Compound & Functional & ρ [g/cm³] & Energy above the convex hull of competing phases [meV per atom] & Energy of cohesion [eV per atom] & experiment \\
\hline
α-sodium antimony disulfide & r²SCAN & 3.57 & -59 & 3.18 & NaSbS2 (β, NaCl type, high-temperature modification, Fm-3m): density 3.6 g/cm³ (X-ray density) \\